{"formula": "rhombohedral MnONH", "sg": "R3m, rhombohedral", "xc": "r2SCAN+rVV10", "DOS effective mass m_d* of the conduction band [mₑ]": 5.5, "effective DOS N_c (T = 300 K) [cm⁻³]": 3.3e+20, "E(next same-spin CB) − E(lowest CB) [eV]": 0.75, "hole mass [mₑ]": 5.7, "DOS effective mass m*_DOS (holes) [mₑ]": 19, "hole effective density of states (Nv) at room temperature [cm⁻³]": 2e+21}